KNaCeF₆ (potassium sodium cerium fluoride) [P-3] | DFT (r2SCAN) | hole mass (in the ab plane) 13 m_e | hole mass (along c) 16 m_e
film of NiSi₂ on Si(110), with Al segregation | r2SCAN with HSE06 band edges (remark: this method failed its lab check) | electron barrier 0.45 eV | hole barrier 0.67 eV
c-Zr3N4 [I-43d], interstitial N | r2SCAN with HSE06 band edges (remark: further charges may be stable) | zero phonon line (electron capture at charge 0) 0.91 eV | relaxation energy (electron capture at charge 0) 0.47 eV | mean phonon energy (electron capture at charge 0) 76 meV | lower bound on the Huang Rhys factor (electron capture at charge 0) 6.2 | classical barrier to nonradiative capture (electron capture at charge 0) 0.10 eV
AgAlO2 [P63/mmc], Pt substituting for Ag, 1 in 8 | DFT (PBEsol) (remark: doubtful) | net spin moment of the cell 0.251 μB | largest spin moment on one atom 0.095 μB
Cu₂TiP₂ (copper titanium phosphide) [P-3m1] | WC | lowest optical phonon at the zone centre (negative if imaginary) 129.6 cm⁻¹
Co-Ir compound Co₂Ir [Cmcm] | DFT (r2SCAN) | mean Bader charge (Co) 0.33 e | mean Bader charge (Ir) -0.65 e
Ti₅Ta₅P₆ (titanium tantalum phosphide) [Amm2] | DFT (r2SCAN) | absorption of a small sphere in water (400 to 700 nm) 12 μm²/μm³ | absorption of a small sphere in water (700 to 1350 nm) 4.0 μm²/μm³
La2RhSn8 [P4/mmm] | DFT (r2SCAN) | mean Bader charge (La) 1.35 e | mean Bader charge (Rh) -0.83 e | mean Bader charge (Sn) -0.23 e
Ta-V-Ru compound TaV₃Ru₄ [R-3m] | r2SCAN with spin–orbit coupling | magnetic anisotropy constant -0.094 MJ/m³ | magnetic anisotropy energy -0.022 meV per magnetic atom | spin magnetisation 0.33 T
Ti-Mn-Co compound Ti₂MnCo₃ [Cmmm] | DFT (r2SCAN) | bulk modulus 165 GPa
HfZr2S6 [P-3m1], (11-20) surface, 9.4 Å film | DFT (r2SCAN) | surface energy -0.16 J/m2
A-type Y2O3 [P-3m1] | DFT (r2SCAN) | shear modulus 52 GPa | Young's modulus 140 GPa; vs experimental value: Y2O3 (Ia-3): Young's modulus 181.1 GPa (polycrystal, 293 K); Y2O3 (cubic, Ia-3): shear modulus 65.5 GPa (polycrystal, 298 K, resonance)
Ti₅NbC₃ (titanium niobium carbide) [C2/m], (10-1) surface plane | r2SCAN+rVV10 | work function 3.54 eV
La₄Ge₂C [Cmce] | DFT (r2SCAN) | volume 29.0 Å³/atom
CaIrGe [Pnma] | DFT (r2SCAN) | quadrupole coupling size (Ge) 25.3 MHz | highest NQR line (Ge) 4.16 MHz
Si₄GeSSe₉ [Cm] | r2SCAN+D3(BJ) | volume 21.5 Å³/atom
Ca₃AsP [C2/c] | DFT (r2SCAN) | r2SCAN gap without the coupling 1.59 eV
K-Rh-In compound KRh₄In₅ [P4/nmm] | r2SCAN+rVV10 | density 7.52 g/cm³ | cohesive energy 4.14 eV/atom | states at Fermi level 0.371 per eV per atom
AgZnF₃ (silver zinc fluoride) [P4/mbm] | DFT (r2SCAN) | field gradient Vzz (Ag) 7.15 ×10²¹ V/m² | field gradient's asymmetry (Ag) 0.40 | field gradient Vzz (Zn) -0.039 ×10²¹ V/m² | field gradient's asymmetry (Zn) 0.00 | quadrupole coupling size (Zn) 0.115 MHz | highest NQR line (Zn) 0.034 MHz
HfCo2Ga5 [I4/mmm], (100) surface, 3.9 Å film | DFT (r2SCAN) | calculated band gap 0.00 eV
ZrO₂ (zirconium oxide) [Pca2₁], Ag_Zr center | hybrid DFT (HSE06) | transition level above valence band (+1/0) 0.38 eV | transition level below conduction band (+1/0) 5.13 eV | transition level above valence band (0/-1) 1.10 eV | transition level below conduction band (0/-1) 4.40 eV | transition level above valence band (-1/-2) 1.72 eV | transition level below conduction band (-1/-2) 3.78 eV
ScSi3 [Cmcm] | DFT (r2SCAN) (remark: metallic, and in good metals electrons carry most of the heat) | electronic thermal conductivity by Wiedemann Franz at 300 K 38 W/(m K) | bulk over shear modulus 1.33 | longitudinal sound speed 7.77 km/s | transverse sound speed 4.76 km/s | mean sound speed 5.26 km/s | Debye temperature 613 K | minimum lattice thermal conductivity 1.5 W/(m K)
Nd(0001) (P6₃/mmc)/RuSi(110) (P2₁3) junction | r2SCAN+rVV10 | shortest distance across 2.74 Å | interface dipole -1.87 eV
TiNbSe₄ (titanium niobium selenide) [P2/m], biaxially strained by -2% in the (001) plane | vdW-DF3-opt2 | density of states within about 0.2 eV of the Fermi level 0.482 states/eV per atom | energy relative to the unstrained cell 8.861 meV/atom | mean in-plane stress, positive in tension -3.331 GPa
Y-Mg-Pd compound Y₂Mg₂Pd₃ [C2/m] | DFT (r2SCAN) | unscreened plasma energy of free electrons 4.22 eV | least unscreened plasma energy over polarisations 3.87 eV | lowest plasmon 10.28 eV | plasmonic quality −ε1/ε2 at 633 nm 0.70 | sunlight absorbed by an opaque piece 37 % | daylight through a 10 nm film 40 %
SrRuO₃ (strontium ruthenium oxide) [Pnma], (010) surface plane, terminated by O over Ru | DFT (r2SCAN) | work function 4.78 eV; vs experimental value: SrRuO3 (perovskite, Pnma): work function 5.2 eV
Ca-Cu-Au compound Ca₆Cu₂Au [Immm] | DFT (r2SCAN) | nearest neighbours (Cu–Cu) 2.38 Å | nearest neighbours (Ca–Cu) 2.95 Å | nearest neighbours (Ca–Au) 3.17 Å
Rb3SbS4 [Pnma] | r2SCAN+rVV10 | elastic constant (C11) 33.1 GPa | elastic constant (C12) 15.6 GPa | elastic constant (C13) 10.0 GPa | elastic constant (C22) 28.6 GPa | elastic constant (C23) 11.0 GPa | elastic constant (C33) 29.8 GPa
BaSnSb2S6 [C2/c] | DFT (r2SCAN) | density 4.12 g/cm³ | energy above competing phases 34 meV/atom
SrNbV₂O₈ (strontium niobium vanadium oxide) [P-3m1] | r2SCAN+U | permittivity at 633 nm (ε1) 3.4 | permittivity at 633 nm (ε2) 0.14
Ni₆Sn₂B (nickel tin boride) [Fm-3m] | DFT (r2SCAN) | volume 11.9 Å³/atom
Cs2GeOS2 [C2/m] | hybrid DFT (HSE06) | calculated band gap 4.09 eV